Computed values

DFT (PBEsol) gives hexagonal RbYS₂ (P6₃/mmc, hexagonal) a unit cell volume of 211.0 Å³ and a number of formula units Z of 2.
r2SCAN meta-GGA predicts that CsCl-type ScRh has a conventional cell volume of 33.04 Å³ and a number of atoms in the cell of 2.
r2SCAN meta-GGA gives monoclinic LuV₆S₈ (P2/m, monoclinic) a conventional cell volume of 260.4 Å³, a number of formula units Z of 1 and a volume per atom of 17.36 Å³.
GFN1-xTB (tight binding) predicts that orthorhombic In₂Ga₂N₃As (Pmm2, orthorhombic) has a unit cell volume (Z = 1) of 135.5 Å³ and a volume per atom of 16.94 Å³.
HSE06 hybrid DFT gives monoclinic Ga₆P₃NSb₂ (Cm, monoclinic) a cell volume (Z = 2) of 505.4 Å³.
PET-OMAD-S (machine-learned potential) predicts that trigonal Hg₂Pb₃SnS₆ (P3m1, trigonal) has a volume of the unit cell (12 atoms) of 280.5 Å³ and a volume per atom of 23.38 Å³.
MACE-MPA-0 (machine-learned potential) gives MgCdZn2Ge2O8 (Imm2) a cell volume V (28 atoms) of 324.0 Å³.
DFT (PBEsol) gives rhombohedral NaNS₃ (R3̄c, rhombohedral) a volume of the conventional unit cell (hexagonal axes, Z = 6) of 549.2 Å³ and a volume per atom of 18.31 Å³.
r²SCAN+rVV10 predicts that Bi2IrO7 (C2/c) has a cell volume V of 498.0 Å³ and a number of formula units Z of 4.
r2SCAN meta-GGA gives triclinic Ag₃AuCd₂O₈ (P1̄, triclinic) a cell volume V (Z = 1) of 175.2 Å³ and a volume per atom of 12.51 Å³.
DFT (PBEsol) predicts that monoclinic CoPd₂IrGe₈ (C2, monoclinic) has a unit cell volume (24 atoms) of 385.4 Å³ and a volume per atom of 16.06 Å³.
SevenNet-0 (machine-learned potential) gives orthorhombic Eu₄MgZn₃Ge₄ (Imm2, orthorhombic) a conventional cell volume of 567.0 Å³, a number of formula units Z of 2 and a volume per atom of 23.63 Å³.
DFT-LDA predicts that cubic Ag₃Bi (Pm3̄m, cubic) has a volume of the conventional unit cell of 76.04 Å³ and a number of atoms in the cell of 4.
r2SCAN meta-GGA gives L12 ZrRh₃ a unit-cell volume (4 atoms) of 60.68 Å³ and a volume per atom of 15.17 Å³.
SevenNet-l3i5 (machine-learned potential) gives trigonal Sc₂GaN₃ (P3̄m1, trigonal) a unit cell volume of 65.66 Å³ and a number of formula units Z of 1.
r2SCAN meta-GGA predicts that ZrTi2C3 (P-3m1) has a unit-cell volume (Z = 1) of 66.78 Å³.
MACE-MPA-0 (machine-learned potential) gives ZrPd3B (Pm-3m) a cell volume V (Z = 1) of 77.35 Å³.
HSE06 hybrid DFT predicts that TiSi4C5 (Imm2) has a unit-cell volume of 216.2 Å³, a number of formula units Z of 2 and a volume per atom of 10.81 Å³.
r²SCAN+D3(BJ)-ATM predicts that tetragonal LaAgOSe (P4/nmm, tetragonal) has a conventional cell volume (Z = 2) of 158.4 Å³ and a volume per atom of 19.79 Å³.
r2SCAN meta-GGA gives orthorhombic HfGa₃ (Fmmm, orthorhombic) a unit cell volume (Z = 4) of 267.8 Å³.
HSE06 hybrid DFT predicts that La2NiVO6 (R-3) (remark: not the ground state) has a unit cell volume (hexagonal axes, Z = 3) of 352.7 Å³.
DFT (PBE) predicts that tetragonal Bi₂TaNb₃Ge₄Sb₂ (I4mm, tetragonal) has a conventional cell volume (24 atoms) of 489.7 Å³ and a volume per atom of 20.40 Å³.
r2SCAN meta-GGA gives HfNb2O5 (P-1) a unit-cell volume (Z = 8) of 897.9 Å³ and a volume per atom of 14.03 Å³.
rev-vdW-DF2 predicts that trigonal InGa₃Se₄ (P3m1, trigonal) has a cell volume of 208.3 Å³ and a number of formula units Z of 1.
SevenNet-l3i5 (machine-learned potential) gives tetragonal Ir₃Au₅ (P4/mmm, tetragonal) a conventional cell volume (Z = 1) of 134.1 Å³.
r2SCAN meta-GGA predicts that tetragonal Li₂Sc₂Pd₂PbSn (P4̄m2, tetragonal) has a conventional cell volume (Z = 1) of 140.0 Å³ and a volume per atom of 17.50 Å³.
r²SCAN+U+rVV10 gives cubic Cs₂AgMnCl₆ (Fm3̄m, cubic) a volume of the unit cell (Z = 4) of 1051 Å³.
SCAN predicts that tetragonal TiHfAu (P4/nmm, tetragonal) has a unit cell volume of 109.4 Å³ and a number of formula units Z of 2.
r2SCAN meta-GGA gives KMn2P2 (Pnma) a unit cell volume (Z = 4) of 410.2 Å³.
r2SCAN meta-GGA predicts that tetragonal Sr₂PdCu₄Sb₃ (P4̄m2, tetragonal) has a volume of the unit cell (10 atoms) of 210.2 Å³ and a volume per atom of 21.02 Å³.
DFT (PBE) gives Pb2HfRuO6 (C2/m) a cell volume V (Z = 2) of 267.0 Å³ and a volume per atom of 13.35 Å³.
DFT-LDA gives orthorhombic TiNiSi₄ (Amm2, orthorhombic) a volume of the conventional unit cell of 153.4 Å³ and a number of formula units Z of 2.